Calculations on Zr3SiO8 [I-42m] with DFT (r2SCAN) yield a r2SCAN work of adhesion to Ag(001) of 0.45 J/m2.